With r²SCAN+rVV10, we obtain for I4/mcm CoSn<sub>2</sub>(110)/Fm-3m K<sub>2</sub>Pt(111) (remark: this method failed a lab check: work of separation) an interface separation energy of 1.27 J m-2. Calculations on Ca-terminated CaTiO<sub>3</sub>(010) with a Cd(0001) overlayer with r²SCAN+rVV10 (remark: this method failed a lab check: a work of adhesion's change between two substrates) yield a work of interfacial separation per unit area of 0.650 J m-2 and an adhesion energy W<sub>ad</sub> (capped at twice the metal's surface energy) of 0.649 J m-2. With r²SCAN+rVV10, we obtain for Fddd Ag2SO4(111) on R-3m LaCuO2(11-20) an interface separation energy of 1.23 J m-2, a smallest cross-interface atomic separation of 2.23 Å and an interfacial dipole energy of 1.00 eV. With r²SCAN+rVV10, we obtain for Pm-3m K<sub>3</sub>OI(100)/Pm-3m SrTiO<sub>3</sub>(100) an interface separation energy of 2.58 J m-2, a smallest cross-interface atomic separation of 1.80 Å and an interfacial dipole energy of -3.18 eV. Calculations on I222 Ag2BaSnSe4(010) on F-43m AlAs(111)A with r²SCAN+rVV10 yield an interface separation energy of 1.04 J m-2, a smallest cross-interface atomic separation of 2.29 Å and an interfacial dipole energy of 0.45 eV. Calculations on Fm-3m KBr(110)/P-4m2 AlGaAs<sub>2</sub>(112) [zincblende (110)] with r²SCAN+rVV10 yield an interface separation energy of 0.304 J m-2, a smallest cross-interface atomic separation of 2.41 Å and an interfacial dipole energy of -1.33 eV. With r²SCAN+rVV10, we obtain for HfGeO<sub>4</sub>(001) with an Os(0001) overlayer (remark: this method failed a lab check: a work of adhesion's change between two substrates) a work of interfacial separation per unit area of 2.07 J m-2, an adhesion energy W<sub>ad</sub> (capped at twice the metal's surface energy) of 2.07 J m-2 and a Young contact angle θ<sub>Y</sub> of 116 degrees. Calculations on F-43m InP(110) on I-42d ZnSnAs2(110) with r²SCAN+rVV10 yield an interface separation work (W<sub>sep</sub>) of 1.63 J m-2, a min. cross-interface atomic distance of 2.33 Å and a dipole at the interface of -0.05 eV. Calculations on Fm-3m Ag(100)/Pnnm PtGe<sub>2</sub>(101) with r²SCAN+rVV10 yield an interface separation energy of 1.97 J m-2 and a smallest cross-interface atomic separation of 2.70 Å. Calculations on Pnma Ni<sub>2</sub>Si(101)/P6/mmm NdGa<sub>2</sub>(0001) with r²SCAN+rVV10 yield an interface separation energy of 3.12 J m-2, a smallest cross-interface atomic separation of 2.62 Å and a ΔΦ (film relative to the substrate) of 1.45 eV. With r²SCAN+rVV10, we obtain for C2/m Al<sub>2</sub>O<sub>3</sub>(100)/P6<sub>3</sub>/mmc CuAlO<sub>2</sub>(10-10) an interface separation energy of 0.825 J m-2, a smallest cross-interface atomic separation of 1.87 Å and an interfacial dipole energy of 0.0239 eV. Calculations on Pnma Ru2Si(010) on I41md NbP(103) with r²SCAN+rVV10 yield an interface separation energy of 3.44 J m-2, a smallest cross-interface atomic separation of 2.28 Å and a ΔΦ (film relative to the substrate) of -0.12 eV. With r²SCAN+rVV10, we obtain for P-4m2 AlGaAs<sub>2</sub>(100) [zincblende (110)]/Fm-3m MgO(100) an interface separation energy of 0.56 J m-2, a smallest cross-interface atomic separation of 1.89 Å and an interfacial dipole energy of 2.39 eV. Calculations on bilayer SiSb2Te4 with r²SCAN+rVV10 (remark: this method failed a lab check: work of separation) yield a separation work of 0.343 J m-2. Calculations on I4/mmm RbAgO(101) on P-31m SrSb2O6(10-11) with r²SCAN+rVV10 yield an interface separation energy of 0.755 J m-2, a smallest cross-interface atomic separation of 1.97 Å and an interfacial dipole energy of -2.30 eV. Calculations on a stack of two Sb monolayers with r²SCAN+rVV10 yield a separation work of 0.349 J m-2, a shear stiffness of 79.0 GPa/nm and a vdW gap between facing atomic planes of 2.434 Å.